First-principles data

## potassium manganese copper phosphide (KMn3CuP3) [P4/nmm, #129]
r2SCAN meta-GGA results
crystal density: 4.02 g cm⁻³
cohesive energy of the solid: 3.63 eV atom⁻¹
N(EF): 0.34 per eV per atom

## lithium copper oxide (Li5CuO4) [P-1, #2], without spin polarization
r2SCAN meta-GGA results
crystal density: 3.11 g cm⁻³
cohesive energy of the solid: 4.02 eV atom⁻¹

## cubic CsSnCl3 [Pm-3m]
r2SCAN+rVV10 results
crystal density: 3.53 g cm⁻³
energy relative to the most stable decomposition products: 27 meV atom⁻¹
cohesive energy of the solid: 3.33 eV atom⁻¹
experimental value: CsSnCl3 (monoclinic, P21/c): density 3.45 g/cm³ (single crystal, directly measured density)

## copper nickel niobium selenide (CuNiNb2Se6) [R3m, #160]
r2SCAN+rVV10 results
crystal density: 6.63 g cm⁻³
energy relative to the most stable decomposition products: 65 meV atom⁻¹
cohesive energy of the solid: 4.57 eV atom⁻¹
N(EF): 0.30 per eV per atom

## yttrium monoaluminate (YAlO3) [Cmcm, #63]
r2SCAN meta-GGA results
crystal density: 5.35 g cm⁻³
cohesive energy of the solid: 6.76 eV atom⁻¹
experimental value: YAlO3 (perovskite, Pnma): density 5.35 g/cm³ (from unit-cell volume)

## cesium sodium sulfide (CsNaS) [P4/nmm, #129]
r2SCAN meta-GGA results
crystal density: 3.44 g cm⁻³
energy relative to the most stable decomposition products: -41 meV atom⁻¹
cohesive energy of the solid: 2.86 eV atom⁻¹

## Tm3Cu4Ge4 [Immm]
r2SCAN meta-GGA results
crystal density: 9.40 g cm⁻³
energy relative to the most stable decomposition products: -36 meV atom⁻¹
N(EF): 0.19 per eV per atom

## TlMoF4 [C2]
r2SCAN meta-GGA results
crystal density: 5.83 g cm⁻³
energy relative to the most stable decomposition products: 40 meV atom⁻¹
cohesive energy of the solid: 4.23 eV atom⁻¹

## potassium hexafluorobismuthate(V) (KBiF6) [P42/mcm, #132]
r2SCAN meta-GGA results
crystal density: 4.28 g cm⁻³
energy relative to the most stable decomposition products: 5 meV atom⁻¹
cohesive energy of the solid: 3.43 eV atom⁻¹

## lithium magnesium vanadium nitride (Li4Mg3V2N6) [C2/m, #12]
r2SCAN+rVV10 results
crystal density: 3.23 g cm⁻³
energy relative to the most stable decomposition products: 26 meV atom⁻¹
cohesive energy of the solid: 4.40 eV atom⁻¹

## strontium platinum silicide (SrPtSi) [P213, #198]
r2SCAN meta-GGA results
crystal density: 7.49 g cm⁻³
energy relative to the most stable decomposition products: -153 meV atom⁻¹
cohesive energy of the solid: 5.14 eV atom⁻¹
N(EF): 0.18 per eV per atom

## AlHSe [P21/m, #11]
r2SCAN meta-GGA results
crystal density: 3.28 g cm⁻³
energy relative to the most stable decomposition products: -1 meV atom⁻¹
cohesive energy of the solid: 3.41 eV atom⁻¹

## Li-Au-Sn compound Li2Au3Sn [P-3m1, #164]
r2SCAN meta-GGA results
crystal density: 11.92 g cm⁻³
energy relative to the most stable decomposition products: 8 meV atom⁻¹
cohesive energy of the solid: 3.20 eV atom⁻¹
N(EF): 0.25 per eV per atom

## GeBrF [P212121]
r2SCAN+rVV10 results
crystal density: 3.91 g cm⁻³
energy relative to the most stable decomposition products: 44 meV atom⁻¹
cohesive energy of the solid: 3.49 eV atom⁻¹

## calcium manganese aluminum hydride (CaMn4Al8H) [I4/mmm, #139]
r2SCAN meta-GGA results
crystal density: 3.88 g cm⁻³
cohesive energy of the solid: 3.54 eV atom⁻¹
N(EF): 0.326 per eV per atom

## rubidium molybdenum bromide (RbMoBr6) [R-3m, #166]
r2SCAN+rVV10 results
crystal density: 4.33 g cm⁻³
energy relative to the most stable decomposition products: 31 meV atom⁻¹
cohesive energy of the solid: 2.90 eV atom⁻¹